First-principles data

CsSeH (space group P21/m); r2SCAN+rVV10; effective mass of electrons along the crystallographic a axis 0.19 m_e; out-of-plane (⊥ ab) electron effective mass m* 1.1 m_e; conduction-band effective mass along b 1.1 m_e
orthorhombic AgYSrSe₃ (space group Cmcm); r2SCAN+rVV10; effective mass of electrons along the crystallographic a axis 0.42 m_e; conduction-band effective mass along b 1.1 m_e; me* along c 1.3 m_e
Ga2S3 (space group P6122); DFT-r2SCAN; effective mass of electrons in the (001) plane 0.29 m_e; me* along c 0.32 m_e
triclinic AgCa₂TeO₆ (space group P1); DFT-r2SCAN; me* (2° from [100]) 4.7 m_e; electron effective mass at 13° from the b axis 15 m_e
monoclinic BiGdO₄ (space group P2₁/c); DFT-r2SCAN; electron effective mass at 8° from [101] 0.43 m_e; conduction-band effective mass along b 0.45 m_e; electron effective mass at 8° from [101̄] 0.53 m_e
Pb2InNpBr8 (space group P2/m); r2SCAN+rVV10; conduction-band effective mass along b 29 m_e; electron mass in a direction 4° away from the perpendicular to the b–c plane 40 m_e
monoclinic CdCu₂SiTe₂S₂ (space group C2); DFT-r2SCAN; electron effective mass at 7° from [101̄] 0.19 m_e; electron mass transverse to that direction 0.16 m_e
orthorhombic Am₂O₅C (space group Cmcm); DFT-r2SCAN; me* along c 2.9 m_e; conduction-band effective mass along b 7.0 m_e; effective mass of electrons along the crystallographic a axis 11 m_e
tetragonal CaKCsBr₄ (space group I4mm); r2SCAN+rVV10; effective mass of electrons in the (001) plane 0.40 m_e; me* along c 0.42 m_e
C10H13NO3 (space group P-1); r2SCAN+rVV10; electron effective mass at 24° from [110] 2.0 m_e; electron effective mass at 8° from [11̄0] 7.4 m_e; electron m* at 4° relative to the a–b plane normal 15 m_e
monoclinic C₈H₇ClFNO (space group Cc); r2SCAN+rVV10; effective electron mass at 7° to the c direction 2.5 m_e; conduction-band effective mass along b 5.5 m_e; electron mass in a direction 7° away from the perpendicular to the b–c plane 17 m_e
monoclinic CdSr₂O₂Br₂ (space group C2/m); DFT-r2SCAN; effective electron mass at 9° to the c direction 0.38 m_e; conduction-band effective mass along b 0.41 m_e; electron mass in a direction 9° away from the perpendicular to the b–c plane 0.42 m_e
LiGdO2 (space group P21/c); DFT-r2SCAN; electron effective mass at 8° from [101̄] 0.47 m_e; conduction-band effective mass along b 0.62 m_e; electron effective mass at 10° from [101] 0.67 m_e
monoclinic Ba₂SiSe₂S₂ (space group P2₁/m); r2SCAN+rVV10; conduction-band effective mass along b 0.51 m_e; electron m* at 17° relative to the a–b plane normal 0.65 m_e; me* (17° from [100]) 0.85 m_e
rhombohedral TiGa₂MgO₆ (space group R3); DFT-r2SCAN; effective mass of electrons in the (001) plane 3.3 m_e; me* along c 16 m_e
monoclinic PaNa₂Po₃ (space group C2/m); r2SCAN+rVV10; conduction-band effective mass along the bc-plane normal 12 m_e; me* along c 15 m_e; conduction-band effective mass along b 18 m_e